Simulation summary

According to r2SCAN, monoclinic SnGaCa₂N (space group P2₁/m) has an elastic stiffness C11 of 116 GPa, an elastic stiffness C12 of 33.7 GPa, an elastic stiffness C13 of 29.2 GPa, an elastic stiffness C22 of 124 GPa, an elastic stiffness C23 of 23.0 GPa and an elastic stiffness C33 of 79.4 GPa.
According to r²SCAN+rVV10, triclinic C₂₈H₃₂N₂Si₂ (space group P1̄) has an elastic stiffness C45 of -3.9 GPa, an elastic stiffness C46 of 5.5 GPa and an elastic stiffness C56 of -3.4 GPa.
At the r²SCAN+U level, Mn2ZrF8 (space group I-4) shows an elastic stiffness C16 of -0.3 GPa.
According to r²SCAN+rVV10, triclinic C₁₅H₁₃KN₂OS₂ (space group P1̄) has an elastic stiffness C24 of 0.8 GPa, an elastic stiffness C25 of -2.0 GPa, an elastic stiffness C26 of 2.4 GPa, an elastic stiffness C34 of 1.1 GPa, an elastic stiffness C35 of -1.5 GPa and an elastic stiffness C36 of 1.1 GPa.
At the r2SCAN level, monoclinic Rh₄Ni₃Cr₂ (space group C2/m) shows an elastic stiffness C11 of 343 GPa, an elastic stiffness C12 of 156 GPa, an elastic stiffness C13 of 104 GPa, an elastic stiffness C22 of 300 GPa, an elastic stiffness C23 of 144 GPa and an elastic stiffness C33 of 345 GPa.
At the r2SCAN level, tetragonal ordered W₀.₅Mo₀.₅Pd₂ (space group P4/mmm) shows an elastic stiffness C11 of 407 GPa, an elastic stiffness C12 of 106 GPa, an elastic stiffness C13 of 163 GPa, an elastic stiffness C33 of 325 GPa, an elastic stiffness C44 of 111 GPa and an elastic stiffness C66 of 47.6 GPa.
At the r²SCAN+rVV10 level, orthorhombic ordered Ba₂.₅Sr₂.₅Bi₃ (space group Amm2) shows an elastic stiffness C44 of 23.6 GPa, an elastic stiffness C55 of 14.4 GPa and an elastic stiffness C66 of 16.2 GPa.
According to r²SCAN+rVV10 and r²SCAN, rhombohedral ZrP₂Se₆ (space group R3) has an elastic stiffness C15 of 2.6 GPa.
According to r2SCAN, monoclinic In₄Au₂Ba₃ (space group C2/m) has an elastic stiffness C11 of 60.8 GPa, an elastic stiffness C12 of 33.0 GPa, an elastic stiffness C13 of 15.5 GPa, an elastic stiffness C22 of 68.0 GPa, an elastic stiffness C23 of 30.5 GPa and an elastic stiffness C33 of 63.9 GPa.
According to r2SCAN, monoclinic AgRuP₂O₈ (space group C2/m) has an elastic stiffness C46 of 25.4 GPa.
At the r²SCAN+rVV10 level, ZnIn2Se3S (space group P1) shows an elastic stiffness C11 of 54.0 GPa, an elastic stiffness C12 of 33.9 GPa, an elastic stiffness C13 of 30.5 GPa, an elastic stiffness C22 of 54.7 GPa, an elastic stiffness C23 of 30.4 GPa and an elastic stiffness C33 of 56.1 GPa.
According to r²SCAN+rVV10, hexagonal SnNi₂Te₂ (space group P6₃/mmc) has an elastic stiffness C11 of 135 GPa, an elastic stiffness C12 of 72.1 GPa, an elastic stiffness C13 of 31.7 GPa, an elastic stiffness C33 of 56.0 GPa and an elastic stiffness C44 of 22.0 GPa.
At the r2SCAN level, hexagonal NiLa₂Ge₃ (space group P6/mmm) shows an elastic stiffness C11 of 188 GPa, an elastic stiffness C12 of 56.2 GPa, an elastic stiffness C13 of 43.1 GPa, an elastic stiffness C33 of 136 GPa and an elastic stiffness C44 of 56.3 GPa.
At the r2SCAN level, VIrSn (space group F-43m) shows an elastic stiffness C11 of 258 GPa, an elastic stiffness C12 of 142 GPa and an elastic stiffness C44 of 57.0 GPa.
At the r²SCAN+U+rVV10 level, orthorhombic C₄H₆FeO₆ (space group P2₁2₁2₁) shows an elastic stiffness C11 of 79.0 GPa, an elastic stiffness C12 of 30.5 GPa, an elastic stiffness C13 of 24.0 GPa, an elastic stiffness C22 of 48.4 GPa, an elastic stiffness C23 of 28.8 GPa and an elastic stiffness C33 of 42.7 GPa.
According to r2SCAN, tetragonal Ga₂ZnAuBa (space group I4̄m2) has an elastic stiffness C11 of 100 GPa, an elastic stiffness C12 of 25.1 GPa, an elastic stiffness C13 of 53.0 GPa, an elastic stiffness C33 of 71.1 GPa, an elastic stiffness C44 of 23.5 GPa and an elastic stiffness C66 of 17.1 GPa.
According to r²SCAN+rVV10, triclinic C₆H₁₃Cl₂NO (space group P1̄) has an elastic stiffness C45 of -0.5 GPa, an elastic stiffness C46 of -1.3 GPa and an elastic stiffness C56 of 0.4 GPa.
At the r²SCAN+rVV10 level, monoclinic LaKGeS₄ (space group P2₁) shows an elastic stiffness C44 of 9.8 GPa, an elastic stiffness C55 of 15.5 GPa, an elastic stiffness C66 of 14.0 GPa, an elastic stiffness C15 of -9.8 GPa, an elastic stiffness C25 of 1.0 GPa and an elastic stiffness C35 of 0.3 GPa.
At the r2SCAN level, rhombohedral GaAuPd₂Sc₄ (space group R3̄m) shows an elastic stiffness C11 of 167 GPa, an elastic stiffness C12 of 88.8 GPa, an elastic stiffness C13 of 77.3 GPa, an elastic stiffness C33 of 167 GPa, an elastic stiffness C44 of 36.8 GPa and an elastic stiffness C14 of -11.5 GPa.
According to r2SCAN, orthorhombic Ti₂Si₃ (space group Fmmm) has an elastic stiffness C11 of 237 GPa, an elastic stiffness C12 of 92.4 GPa, an elastic stiffness C13 of 47.5 GPa, an elastic stiffness C22 of 274 GPa, an elastic stiffness C23 of 99.8 GPa and an elastic stiffness C33 of 261 GPa.
At the r2SCAN level, cubic FeCo₃S₄ (space group P4̄3m) shows an elastic stiffness C11 of 94.0 GPa, an elastic stiffness C12 of 20.2 GPa and an elastic stiffness C44 of 25.5 GPa.
At the r2SCAN level, Y5Ga4 (space group C2/m) shows an elastic stiffness C46 of -2.0 GPa.
At the r²SCAN+rVV10 level, monoclinic C₄H₈N₁₀O₄ (space group P2₁/c) shows an elastic stiffness C46 of -14.3 GPa.
At the r2SCAN level, tetragonal RhVHf₂ (space group P4/mmm) shows an elastic stiffness C11 of 179 GPa, an elastic stiffness C12 of 133 GPa, an elastic stiffness C13 of 107 GPa, an elastic stiffness C33 of 239 GPa, an elastic stiffness C44 of 60.8 GPa and an elastic stiffness C66 of 72.2 GPa.
According to r2SCAN, tetragonal Al₂CuRh₄Cr (space group P4/mmm) has an elastic stiffness C11 of 363 GPa, an elastic stiffness C12 of 101 GPa, an elastic stiffness C13 of 174 GPa, an elastic stiffness C33 of 289 GPa, an elastic stiffness C44 of 132 GPa and an elastic stiffness C66 of 63.5 GPa.
According to r2SCAN, hexagonal AlMo₂TiC₂ (space group P6₃/mmc) has an elastic stiffness C11 of 410 GPa, an elastic stiffness C12 of 158 GPa, an elastic stiffness C13 of 143 GPa, an elastic stiffness C33 of 390 GPa and an elastic stiffness C44 of 160 GPa.
At the r²SCAN+rVV10 level, CH4FMgNa3O7P2 (space group P21/m) shows an elastic stiffness C44 of 17.7 GPa, an elastic stiffness C55 of 29.2 GPa, an elastic stiffness C66 of 25.8 GPa, an elastic stiffness C15 of 1.8 GPa, an elastic stiffness C25 of -2.2 GPa and an elastic stiffness C35 of 4.0 GPa.
According to r2SCAN, tetragonal InZnAu₂Ba (space group I4̄m2) has an elastic stiffness C11 of 75.2 GPa, an elastic stiffness C12 of 50.7 GPa, an elastic stiffness C13 of 56.4 GPa, an elastic stiffness C33 of 79.6 GPa, an elastic stiffness C44 of 24.5 GPa and an elastic stiffness C66 of 6.8 GPa.
At the r2SCAN level, hexagonal Re₃Ba₅O₁₅Br (space group P6₃cm) shows an elastic stiffness C11 of 94.1 GPa, an elastic stiffness C12 of 40.4 GPa, an elastic stiffness C13 of 41.7 GPa, an elastic stiffness C33 of 89.5 GPa and an elastic stiffness C44 of 22.9 GPa.
At the r2SCAN level, Sr2YGaS5 (space group Cmc21) shows an elastic stiffness C44 of 23.5 GPa, an elastic stiffness C55 of 39.0 GPa and an elastic stiffness C66 of 32.3 GPa.
At the r²SCAN+U level, orthorhombic MnLaSrO₄ (space group Cmcm) shows an elastic stiffness C44 of 79.4 GPa, an elastic stiffness C55 of 91.7 GPa and an elastic stiffness C66 of 81.7 GPa.
According to r2SCAN, orthorhombic Zn₉Rh₂Y₃ (space group Immm) has an elastic stiffness C44 of 26.1 GPa, an elastic stiffness C55 of 54.3 GPa and an elastic stiffness C66 of 53.5 GPa.